Compound; Symmetry; Functional; Result
Ga3AlP4; P-43m; r2SCANh; "unit cell volume 162.0 Å³; number of formula units Z 1"
BiPd2Y5; I4/mcm; PBE; "unit cell volume 847.0 Å³; number of formula units Z 4; volume per atom 26.47 Å³"
U2Rh2In; P4/mbm; MACE-MPA-0 (machine-learned potential); unit cell volume (Z = 2) 207.4 Å³
Zn12Nb3Ta; P-6m2; PBEsol; "unit cell volume 242.3 Å³; number of atoms in the cell 16"
GaAuMg; F-43m; r2SCAN; unit cell volume (12 atoms) 238.0 Å³
GeSSe; C2; LDA; unit cell volume (24 atoms) 478.9 Å³
In2ScP2Sb; P-6m2; LDA; "unit cell volume 167.0 Å³; number of atoms in the cell 6; volume per atom 27.83 Å³"
cubic PbHfO3; Pm-3m; SevenNet-l3i5 (machine-learned potential); "unit cell volume 71.77 Å³; number of atoms in the cell 5"
Ti3ZrN4; C2/m; PBE; "unit cell volume 164.5 Å³; number of formula units Z 2; volume per atom 10.28 Å³"
CaBi2Te2S2; R-3m; rev-vdW-DF2; unit cell volume (hexagonal axes, 21 atoms) 622.9 Å³
Sn8Pd40TaY7; I4/mmm; PBEsol; "unit cell volume 1949 Å³; number of atoms in the cell 112; volume per atom 17.40 Å³"
MoO3; P-62m; r2SCAN; unit cell volume (12 atoms) 184.2 Å³
SnVO2; R-3m; LDA+U; "unit cell volume (hexagonal axes) 159.3 Å³; number of formula units Z 3"
Pt6ZrSi4; P-6m2; r2SCAN; unit cell volume (Z = 1) 168.1 Å³
Ag6YLa2; P6/mmm; r2SCAN; unit cell volume (9 atoms) 213.6 Å³
TiCuLiBr6; P1; r2SCAN+rVV10; unit cell volume (9 atoms) 225.0 Å³